rhombohedral GaAl4Sb5 in #160 by MACE-MPA-0 (machine-learned potential) -> unit cell volume (hexagonal axes, 30 atoms) 896.6 Å³
hexagonal SrMgAl4 in #191 by r2SCAN+SOC -> unit cell volume (Z = 1) 134.6 Å³
LaGa2Ge2 in I4/mmm by HSE06 -> unit cell volume (Z = 2) 213.1 Å³
monoclinic HfSnS2Se2 in #6 by PET-OMAD-S+D3(BJ) (machine-learned potential) -> unit cell volume (6 atoms) 133.1 Å³
tetragonal CuInSn in #129 by r²SCAN -> unit cell volume (6 atoms) 128.7 Å³, volume per atom 21.45 Å³
alpha-SrHfSe3 by r2SCAN+rVV10 -> unit cell volume 509.0 Å³, number of atoms in the cell 20
orthorhombic Hf3Ni4Ge4 in #71 by PET-OMat-S (machine-learned potential) -> unit cell volume (22 atoms) 329.5 Å³
monoclinic In2B4N3P3 in #8 by PBEsol -> unit cell volume 280.8 Å³, number of atoms in the cell 24
orthorhombic BeZn2Te3 in #44 by PBEsol -> unit cell volume (Z = 2) 310.4 Å³
orthorhombic Ba2Au3Ga in #25 by HSE06 -> unit cell volume (Z = 1) 171.5 Å³, volume per atom 28.59 Å³
orthorhombic Rb2Au2Zr2PN3 in #42 by PET-OMAD-S (machine-learned potential) -> unit cell volume 997.6 Å³, number of formula units Z 4
hexagonal Y2InGaO6 in #187 by PBE -> unit cell volume (10 atoms) 136.5 Å³, volume per atom 13.65 Å³
tetragonal CsKF2 in #123 by r²SCAN -> unit cell volume (4 atoms) 94.84 Å³, volume per atom 23.71 Å³
tetragonal HfNbC2 in #123 by RPBE -> unit cell volume (4 atoms) 48.27 Å³, volume per atom 12.07 Å³
trigonal W2Al in #164 by EAM (force field) -> unit cell volume 51.17 Å³, number of formula units Z 1
tetragonal AuCuGa2Te4 in #121 by PBEsol -> unit cell volume 450.3 Å³, number of atoms in the cell 16